First-principles data

PET-MAD-S 1.6 (machine-learned potential) gives AlGaSb2 (#156) a cell volume of 116.9 Å³, a number of formula units Z of 1 and a volume per atom of 29.23 Å³.

PBEsol predicts that Mg6Se4TeS (#8) has a cell volume (24 atoms) of 637.7 Å³.

r²SCAN predicts that SrAgIn5 (P4/mmm) has a cell volume of 183.8 Å³ and a number of formula units Z of 1.

PET-MAD-S 1.6 (machine-learned potential) predicts that ZnBa2N2 (#139) has a cell volume (10 atoms) of 223.7 Å³.

CHGNet 0.3.0 (machine-learned potential) gives wolframite-type MoFeO4 a cell volume of 133.9 Å³ and a number of formula units Z of 2.

PBEsol predicts that ZrRh2 (Fd-3m) has a cell volume (24 atoms) of 385.4 Å³ and a volume per atom of 16.06 Å³.

PBEsol gives In4SbTe3 (I4/mmm) a cell volume of 458.3 Å³, a number of atoms in the cell of 16 and a volume per atom of 28.64 Å³.

optB88-vdW predicts that spinel LiTi2O4 (Fd-3m) has a cell volume of 594.2 Å³, a number of atoms in the cell of 56 and a volume per atom of 10.61 Å³.

r²SCAN gives AuNb8 (#139) a cell volume (18 atoms) of 322.8 Å³.

SG4 predicts that HgZnCdSSe2 (P1) has a cell volume (Z = 1) of 151.1 Å³.

optPBE-vdW gives Pt3Co3Ru3V2Ta (#2) a cell volume (Z = 1) of 163.7 Å³.

r²SCAN gives CaB6 (Pm-3m) a cell volume (Z = 1) of 70.86 Å³ and a volume per atom of 10.12 Å³.

r2SCAN+rVV10 predicts that Li4CrO2F3 (P21/m) has a cell volume of 164.6 Å³ and a number of atoms in the cell of 20.

r²SCAN gives NiCo3Ti2Si2Ge2 (#5) a cell volume (Z = 2) of 262.8 Å³.

r2SCAN+rVV10 gives KLiTe (P4/nmm) a cell volume of 176.5 Å³ and a number of atoms in the cell of 6.

rMS-RPBEl gives Cr2TiTa2C5 (R3m) (remark: doubtful) a cell volume (hexagonal axes) of 304.5 Å³ and a number of formula units Z of 3.